Computed values

Crystal  Symmetry  System  Functional  Remark  Result
ZnAs$_2$O$_4$ (zinc metaarsenite)  P4$_2$/mbc  at T = 300 K  r2SCAN  -  κ$_L$,a 1.9 W m-1 K-1; lattice thermal conductivity along the b axis 1.9 W m-1 K-1; lattice thermal conductivity along the c axis 5.2 W m-1 K-1
CsGdMo$_2$O$_8$  P2/c  at T = 600 K  r2SCAN  -  κ$_L$,a 0.50 W m-1 K-1; lattice thermal conductivity along the b axis 0.85 W m-1 K-1; lattice thermal conductivity along the c axis 1.1 W m-1 K-1
CsYCdTe$_3$  Cmcm  at T = 300 K  r2SCAN+rVV10  -  κ$_L$,a 1.6 W m-1 K-1; lattice thermal conductivity along the b axis 0.53 W m-1 K-1; lattice thermal conductivity along the c axis 1.2 W m-1 K-1
BaIBr (barium bromide iodide)  Pnma  at T = 300 K  r2SCAN+rVV10  -  lattice contribution to the thermal conductivity 1.1 W m-1 K-1; lattice thermal conductivity κ$_l$ in the absence of isotopic disorder 1.1 W m-1 K-1; lattice contribution to the thermal conductivity with 100 nm grains 0.98 W m-1 K-1; lattice heat diffusivity 1.0 mm²/s; isochoric volumetric heat capacity 1.11 MJ/(m³ K); heat-capacity-weighted anharmonic phonon linewidth as a percentage of frequency 2.4
K$_2$Nd$_2$IrO$_7$  R$\bar{3}$c  at T = 300 K  r2SCAN  -  κ$_L$,a 2.4 W m-1 K-1; lattice thermal conductivity along the b axis 2.4 W m-1 K-1; lattice thermal conductivity along the c axis 3.4 W m-1 K-1
In$_2$TeSe$_4$  I4/m  at T = 300 K  r2SCAN+rVV10  -  lattice contribution to the thermal conductivity 3.3 W m-1 K-1; lattice thermal conductivity κ$_l$ in the absence of isotopic disorder 3.3 W m-1 K-1; lattice contribution to the thermal conductivity with 100 nm grains 2.1 W m-1 K-1; lattice heat diffusivity 2.3 mm²/s; isochoric volumetric heat capacity 1.40 MJ/(m³ K); heat-capacity-weighted anharmonic phonon linewidth as a percentage of frequency 1.9
Rb$_2$NaPaTe$_4$  P2/m  at T = 300 K  r2SCAN+rVV10  -  κ$_L$,a 0.84 W m-1 K-1; lattice thermal conductivity along the b axis 1.4 W m-1 K-1; lattice thermal conductivity along the c axis 1.3 W m-1 K-1
Ag2InMnS4  I-4  for T = 300 K  r2SCAN  metallic, and in good metals electrons carry most of the heat; the lattice part leaves out scattering by electrons, so may be too high  κ$_L$,a 1.7 W m-1 K-1; lattice thermal conductivity along the b axis 1.7 W m-1 K-1; lattice thermal conductivity along the c axis 1.7 W m-1 K-1